First-principles data

At the DFT-r2SCAN level, orthorhombic SrAlH5 (#57) (calculated at 300 K) shows a cubic forces at classical thermal displacements percent of harmonic of 20, a four phonon percent of heat carrying phonons scattering of 9 and a tunnelling percent of conductivity of 6.

According to r2SCAN+rVV10, against HSE06's band edges, the hydrogen interstitial (H_i) in orthorhombic BaErAgSe3 (#63) (remark: 4f levels left out) has a defect's deepest level, from the nearer band edge of 0.89 eV, a defect's donor level, below the conduction-band bottom of 0.89 eV and a defect's acceptor level, above the valence-band top of 1.14 eV.

According to DFT-r2SCAN, the (001) surface of VMn2B4 (Immm) has a surface energy of 2.39 J/m².

At the DFT-r2SCAN level, TaNb2AlB8 (P6/mmm) shows a mean Bader charge (Ta) of 1.54 e, a mean Bader charge (Nb) of 1.36 e, a mean Bader charge (Al) of 2.34 e and a mean Bader charge (B) of -0.82 e.

At the DFT-r2SCAN level, cubic ScTaFeCo (#216) shows an interband ε2 (0.5 eV) of 62, an interband ε2 (0.75 eV) of 22, an interband ε2 (1 eV) of 17, an interband ε2 (1.25 eV) of 14, an interband ε2 (1.5 eV) of 17 and an interband ε2 (2 eV) of 26.

At the HSEsol level, cubic ordered In0.75Al0.25Sb (#215) shows a static permittivity of 14.1.

At the DFT-PBEsol level, cubic Cs2PtCl6 (#225) shows a lowest optical phonon at the zone centre (negative if imaginary) of 49.64 cm⁻¹.

At the r2SCAN+U level, cubic K2MnCl6 (#225) shows a vibrational free energy (50 K) of 27 meV/atom, a vibrational free energy (100 K) of 21 meV/atom, a vibrational free energy (200 K) of -3 meV/atom, a vibrational free energy (298 K) of -39 meV/atom, a vibrational free energy (600 K) of -190 meV/atom and a vibrational free energy (1000 K) of -450 meV/atom.

According to DFT-PBEsol, CrCoAl (I4mm) has a bulk modulus of 206 GPa.

According to r2SCAN+rVV10, tetragonal ordered Mg0.5Cd0.5Se (#122) has a net moment of 0.00 μB per atom.

At the rVV10 level, rhombohedral MgS2O6 (#146) shows a mean electron mass of 0.77 electron masses.

According to DFT-r2SCAN, the (112) surface of HfTi2Al (I4/mmm) has a surface energy of 1.87 J/m².

At the DFT-r2SCAN level, hexagonal LaNi2Au3 (#191) shows a states at Fermi level with spin-orbit coupling of 0.29 per eV per atom.

At the DFT-r2SCAN level, orthorhombic Mn2CoGe (#44) (calculated at 300 K) shows a cubic forces at classical thermal displacements percent of harmonic of 16, a four phonon percent of heat carrying phonons scattering of 6 and a tunnelling percent of conductivity of 4.

According to DFT-r2SCAN, tetragonal AgCuAl2S4 (#121) (calculated at 600 K) has a lattice thermal conductivity (a) of 2.0 W/(m K), a lattice thermal conductivity (b) of 2.0 W/(m K) and a lattice thermal conductivity (c) of 0.90 W/(m K).

According to DFT-r2SCAN, Nb3Sb(PO4)6 (R3) has a highest polar longitudinal frequency of 1235 cm-1.